Simulation summary

glassy C:H (44 at.% H, density 2.308 g/cm³)
functional: r2SCAN+rVV10
remark: a learned potential made the glass; the glass is under strong stress; this method failed its lab check; its conductivities tend to be low
Allen-Feldman thermal conductivity at 300 K: 1.38 W/(m K)
thermal diffusivity at 300 K: 0.695 mm²/s

wurtzite BP [P6₃mc, No. 186], for T = 600 K
functional: r²SCAN
lattice thermal conductivity (a): 170 W/(m K)
lattice thermal conductivity (b): 170 W/(m K)
lattice thermal conductivity (c): 140 W/(m K)

cubic Ba₆FNPb₂ [Fm3̄m, No. 225]
functional: r2SCAN+rVV10
electrons per atom (filled shells, Ba 5p): 6.0
band centre from the Fermi level (filled shells, Ba 5p): -14.32 eV
electrons per atom (filled shells, Pb 6s): 1.8
band centre from the Fermi level (filled shells, Pb 6s): -7.89 eV
electrons per atom (filled shells, Pb 6p): 4.2
band centre from the Fermi level (filled shells, Pb 6p): -1.13 eV

tetragonal Mg₃Pd₂Zn [P4/mmm, No. 123]
functional: r²SCAN
states at the Fermi level per eV per atom of its element (Pd 4d): 0.18
states at the Fermi level per eV per atom of its element (Zn 3d): 0.004

orthorhombic CF₂GdKO₃ [Fddd, No. 70]
functional: r²SCAN
hole mass (along c): 5.1 m_e
hole mass (along b): 26 m_e
hole mass (along a): 30 m_e

monoclinic Be₂₃P₁₄Si₃ [Pm, No. 6]
functional: r²SCAN
net moment: 0.0 μB/atom

orthorhombic H₉N₃S₄W [Pnma, No. 62]
functional: r2SCAN+rVV10
mean Bader basin volume (W): 15.0 Å³
mean Bader basin volume (N): 13.6 Å³
mean Bader basin volume (H): 3.0 Å³
mean Bader basin volume (S): 32.2 Å³

bilayer with HfSe₃ on top of ZrNCl
functional: r2SCAN+rVV10 with HSE06 band edges
electron barrier from the lower sheet into the upper: -0.0899 eV

gamma-Li₃PS₄
functional: r²SCAN
remark: signs depend on the cell's orientation
electrons' part of the Pockels coefficient (r42): -1.14 pm/V
electrons' part of the Pockels coefficient (r51): -0.97 pm/V
electrons' part of the Pockels coefficient (r13): -0.99 pm/V
electrons' part of the Pockels coefficient (r23): -1.17 pm/V
electrons' part of the Pockels coefficient (r33): 1.52 pm/V

rhombohedral NbO₆RhSr₂ [R3̄, No. 148]
functional: r²SCAN
volume: 12 Å³/atom

hexagonal CoGaTa [P6̄m2, No. 187]
functional: r²SCAN
mean Bader charge (Ta): 1.03 e
mean Bader charge (Co): -0.67 e
mean Bader charge (Ga): -0.36 e

tetragonal HfPt₉Sn₂ [P4/mmm, No. 123], Au_Pt (site 3 of 4), 1-in-36 replacement
functional: r²SCAN
substitution energy: 0.7 eV